DFT results

rock salt cesium chloride | DFT (PBEsol) | Poisson's ratio (Hill average) 0.303 | longitudinal speed of sound in a polycrystal 2.641 km/s | transverse speed of sound in a polycrystal 1.404 km/s | elastic Debye temperature 135.3 K [experiment: CsCl (CsCl type, Pm-3m): longitudinal speed of sound = 2.82 km/s (286 K, Hill average from single-crystal constants, ultrasonic pulse), transverse speed of sound = 1.576 km/s (293 K, Hill average from single-crystal constants, ultrasonic pulse); CsCl (Pm-3m): Debye temperature = 175 K (from measurements near half the Debye temperature); CsCl (cubic, Pm-3m): Poisson's ratio = 0.27 (293 K, polycrystal average from single-crystal data)]